First-principles data

With r2SCAN+rVV10, we obtain for Se(101̄0) [P3₁21] on an AgGaS₂(110) [I4̄2d] substrate a work of separation of 0.24 J/m², a shortest distance across of 2.75 Å and an interface dipole of -0.75 eV.
With r2SCAN+U, we obtain for triclinic MgTi₃V₅O₁₆ in P1, no. 1 an electron density of states mass of 3.9 m_e, an effective density of conduction states at 300 K of 1.9e+20 per cm³, a distance to the next conduction band of its spin of 0.20 eV, a distance to the conduction bottom of the other spin of 0.65 eV, a hole mass of 7.8 m_e and a hole density of states mass of 5.0 m_e.
Calculations on ScMgCo4B4 in P4/mmm with r2SCAN meta-GGA yield a states at the Fermi level per eV per atom of its element (Sc 3d) of 0.66, a states at the Fermi level per eV per atom of its element (Co 3d) of 0.62 and a states at the Fermi level per eV per atom of its element (B 2p) of 0.21.
With r2SCAN+rVV10, we obtain for hexagonal GeSi₄C₅ in P6₃mc, no. 186 a bulk modulus of 223 GPa.
With r2SCAN meta-GGA, we obtain for monoclinic La₃Ir₄Ga₇ in C2/m, no. 12 an electrons per atom (filled shells, Ga 4s) of 1.1, a band centre from the Fermi level (filled shells, Ga 4s) of -6.60 eV, an electrons per atom (filled shells, Ga 4p) of 2.0 and a band centre from the Fermi level (filled shells, Ga 4p) of -3.38 eV.
Calculations on tetragonal CuScO in P4/nmm, no. 129 with r2SCAN meta-GGA yield a density of 5.46 g/cm³, an energy above competing phases of 315 meV/atom, a cohesive energy of 5.52 eV/atom and a states at Fermi level of 0.42 per eV per atom.
Calculations on monoclinic Ga₂ZrO₃ in P2₁/m, no. 11 with r2SCAN meta-GGA yield a volume of 14.5 Å³/atom.
Calculations on orthorhombic WMoO₆ (100) in Amm2, no. 38 (terminated by a half-occupied layer of O over WO₂, from the bulk band edges) with r2SCAN meta-GGA yield a surface ionization energy of 8.01 eV.
Calculations on orthorhombic Ho₂RuB₆ in Pbam, no. 55 with r2SCAN meta-GGA yield a reflectance (450 nm) of 46 %, a reflectance (550 nm) of 48 %, a reflectance (633 nm) of 47 % and a reflectance (650 nm) of 48 %.
With r2SCAN meta-GGA, we obtain for SrLaIn in P3m1 a formation energy of -0.43 eV/atom.
With r2SCAN meta-GGA, we obtain for Ba2Ga5Al3 in P-4m2 a states at the Fermi level per eV per atom of its element (Ba 5d) of 0.17, a states at the Fermi level per eV per atom of its element (Ga 4s) of 0.042, a states at the Fermi level per eV per atom of its element (Ga 4p) of 0.20 and a states at the Fermi level per eV per atom of its element (Al 3p) of 0.19.
With HSE12, we obtain for trigonal InSb₃N₂As₂ in P3m1, no. 156 (remark: doubtful: it relaxed to a cell whose proportions differ from the given one's by over 8%) a mean electron effective mass of 0.54 m_e.
Calculations on tetragonal AgInSiSe₄ (110) in I4̄, no. 82 (terminated by a half-occupied layer of Se over In) with r2SCAN+rVV10 yield a work function of 4.86 eV.
With DFT (PBEsol), we obtain for monoclinic InAl₇As₇P in Cm, no. 8 (+3% biaxial strain in the (100) plane, other dimensions held) a calculated smallest direct gap of 1.138 eV.
With r2SCAN+U+rVV10, we obtain for rhombohedral K₃Na₃VBr₈ in R3̄m, no. 166 a Curie Weiss temperature of -0.80 K.
Calculations on tetragonal InGeWO₆ in P4₂nm, no. 102 with r2SCAN+U yield a mean electron effective mass of 2.10 m_e.
Calculations on a Se-on-Br substitution in tetragonal Sr₃AsClBr₂ in P4/mmm, no. 123 (1 in 8) with MS0 (remark: doubtful) yield a net spin moment of the cell of 0.415 μB and a largest spin moment on one atom of 0.038 μB.
With r2SCAN+rVV10, we obtain for tetragonal ZnAuPS₄ in I4̄, no. 82 a volume of 21.2 Å³/atom.
Calculations on a Cr-on-Sc substitution in rhombohedral K₄Er₃ScO₈ in R3̄m, no. 166 with r2SCAN with HSE06 band edges (remark: 4f levels left out) yield a transition level above valence band (0/-1) of 4.46 eV, a transition level below conduction band (0/-1) of 1.04 eV and a transition level above valence band (-1/-2) of 5.49 eV.
With MACE-MPA-0 (machine-learned potential), we obtain for cubic ScAgZnAl in F4̄3m, no. 216 a lowest optical phonon at the zone centre (negative if imaginary) of 114.1 cm⁻¹.
Calculations on triclinic Mg₂VWO₆ in P1, no. 1 with r2SCAN+U yield a bulk modulus of 189 GPa.
Calculations on tetragonal Ni₃Pt₄Sn (101) in I4/mmm, no. 139 (terminated by a half-occupied layer of Ni over Pt) with r2SCAN meta-GGA yield a tensile surface stress averaged over directions of 1.6 N/m.
With r2SCAN+U, we obtain for monoclinic Ag₂CuZnF₆ in P2₁/c, no. 14 a volume of 12.4 Å³/atom.
With r2SCAN with HSE06 band edges, we obtain for N vacancy in Mg2PN3 in Cmc21 (site 8b at 0.14 0.2 0.55) (remark: further charges may be stable) a unpaired electrons (charge +2) of 1, a unpaired electrons (charge +1) of 0.00, a unpaired electrons (charge 0) of 1, a unpaired electrons (charge -1) of 0.00, a unpaired electrons (charge -2) of 1 and a unpaired electrons (charge -3) of 0.00.
With r2SCAN+U, we obtain for monoclinic Ti₄GeV₂O₁₅ in C2/c, no. 15 a formation energy of -2.76 eV/atom.
Calculations on monoclinic BaTiV₂O₈ in C2/m, no. 12 with r2SCAN meta-GGA yield a bulk over shear modulus of 1.75, a longitudinal sound speed of 5.07 km/s, a transverse sound speed of 2.89 km/s, a mean sound speed of 3.21 km/s, a Debye temperature of 385 K and a minimum lattice thermal conductivity of 0.98 W/(m K).
With r2SCANh, we obtain for tetragonal Zn₂OSe in I4̄2d, no. 122 a formation energy of -1.18 eV/atom.
With r2SCAN meta-GGA, we obtain for tetragonal ScMn₂Ga₄ in I4/mmm, no. 139 a shear modulus of 57.8 GPa, a Young's modulus of 144 GPa, a Poisson ratio of 0.24, a density of 6.60 g/cm³, a hydrostatic bulk modulus of 92.4 GPa and a universal anisotropy index of 0.60.
Calculations on ZnBeTe2 in P-4m2 with r2SCAN meta-GGA yield a density of 5.36 g/cm³, an energy above competing phases of 19 meV/atom and a cohesive energy of 2.95 eV/atom.
Calculations on rhombohedral Na₂InBiI₆ in R3, no. 146 (-0.5% biaxial strain in the (0001) plane) with GLLB-SC yield a hole mass (harmonic mean over directions) of 0.494 m_e.
With r2SCAN meta-GGA, we obtain for orthorhombic Sc₂CoAuGa₄ in Amm2, no. 38 a bulk modulus of 116 GPa.
With r2SCAN meta-GGA, we obtain for BiMgMnO6 in P-1 a volume of 11.2 Å³/atom.